Computed values

compound & symmetry & theory & result & experimental value \\
\hline
CaSi2B2O8 & P-1 & r2SCAN & energy above the convex hull 159 meV atom⁻¹; E$_{coh}$ 6.41 eV atom⁻¹; theoretical density 3.77 g/cm³ & CaSi2B2O8 (danburite, Pnma): density = 3 g/cm³ (single crystal) \\
Fe$_{5}$AlSi$_{4}$ & P2$_{1}$, monoclinic & r2SCAN & maximum on-site magnetic moment 1.83 μB; volume magnetization μ$_{0M}$ 0.66 T; absolute spin polarisation at the Fermi level 66 %; ferromagnetic stabilization energy relative to the lowest competing magnetic order 12 meV per magnetic atom & - \\